{"formula": "AgCoO2", "sg": "R-3m", "xc": "GGA-PBEsol", "conventional cell volume (hexagonal axes, 12 atoms) [Å³]": 128.5}
{"formula": "Ge5Si3", "sg": "P3m1", "xc": "PW91", "conventional cell volume [Å³]": 180.5, "number of formula units Z": 1}
{"formula": "Mg2CoZn3", "sg": "R-3m", "xc": "HSE", "conventional cell volume (hexagonal axes) [Å³]": 273.3, "number of atoms in the cell": 18, "volume per atom [Å³]": 15.18}
{"formula": "Sr2HgB2O6", "sg": "R-3m", "xc": "r²SCAN", "conventional cell volume (hexagonal axes) [Å³]": 434.1, "number of formula units Z": 3}
{"formula": "MnAg2", "sg": "I4/mmm", "xc": "r²SCAN", "conventional cell volume [Å³]": 100.3, "number of atoms in the cell": 6}
{"formula": "Rh3InSnSe2", "sg": "R-3m", "xc": "r²SCAN", "conventional cell volume (hexagonal axes, Z = 3) [Å³]": 394.4}
{"formula": "Ba2Ir2CoRhB4", "sg": "C222", "xc": "vdW-DF-cx", "conventional cell volume [Å³]": 331.8, "number of atoms in the cell": 20, "volume per atom [Å³]": 16.59}
{"formula": "AuInSn", "sg": "F-43m", "xc": "r²SCAN", "conventional cell volume [Å³]": 294.3, "number of formula units Z": 4, "volume per atom [Å³]": 24.53}
{"formula": "CaZrO3", "sg": "P4mm", "xc": "r²SCAN", "conventional cell volume (5 atoms) [Å³]": 70.99, "volume per atom [Å³]": 14.20}
{"formula": "Ba2BeP2", "sg": "Ibam", "xc": "r²SCAN", "conventional cell volume [Å³]": 537.4, "number of formula units Z": 4, "volume per atom [Å³]": 26.87}
{"formula": "NbMo", "sg": "Pm-3m", "xc": "DFT-LDA", "conventional cell volume [Å³]": 31.91, "number of atoms in the cell": 2, "volume per atom [Å³]": 15.95}
{"formula": "ZnGa2Se4", "sg": "Fd-3m", "xc": "DFT-LDA", "conventional cell volume (56 atoms) [Å³]": 1173}
{"formula": "Zn4SnGe3O12", "sg": "Cm", "xc": "MACE-MPA-0 (machine-learned potential)", "conventional cell volume [Å³]": 617.1, "number of formula units Z": 2}
{"formula": "Ba3In2O6", "sg": "I4/mmm", "xc": "GGA-PBEsol", "conventional cell volume [Å³]": 376.6, "number of formula units Z": 2}
{"formula": "ordered Mo0.5W0.5Se0.75S1.25", "sg": "Cm", "xc": "vdW-DF2", "conventional cell volume (24 atoms) [Å³]": 512.5, "volume per atom [Å³]": 21.35}
{"formula": "Li2TaAsO6", "sg": "P4/m", "xc": "MACE-MPA-0 (machine-learned potential)", "conventional cell volume [Å³]": 106.3, "number of formula units Z": 1}
{"formula": "BiSc2InN4", "sg": "P4/mmm", "xc": "GGA-PBEsol", "conventional cell volume [Å³]": 103.3, "number of atoms in the cell": 8, "volume per atom [Å³]": 12.91}
{"formula": "NiSi2", "sg": "Fm-3m", "xc": "GGA-PBEsol", "conventional cell volume [Å³]": 157.9, "number of atoms in the cell": 12}
{"formula": "NbMoTi4Si2C8", "sg": "Pm", "xc": "r²SCAN", "conventional cell volume [Å³]": 199.5, "number of atoms in the cell": 16, "volume per atom [Å³]": 12.47}
{"formula": "W2Mo", "sg": "I4/mmm", "xc": "GGA-PBEsol", "conventional cell volume (Z = 2) [Å³]": 93.45}
{"formula": "half-Heusler ZrNiSn", "sg": "F-43m", "xc": "BLYP", "conventional cell volume (Z = 4) [Å³]": 242.9}
{"formula": "ordered In0.5Ga0.25Al0.25P", "sg": "Cm", "xc": "r²SCAN", "conventional cell volume [Å³]": 368.1, "number of atoms in the cell": 16, "volume per atom [Å³]": 23.00}
{"formula": "InBSH4", "sg": "F-43m", "xc": "GGA-PBE", "conventional cell volume (28 atoms) [Å³]": 291.1}
{"formula": "Fe3Co2Pt", "sg": "Cmmm", "xc": "GGA-PBE", "conventional cell volume [Å³]": 149.3, "number of atoms in the cell": 12}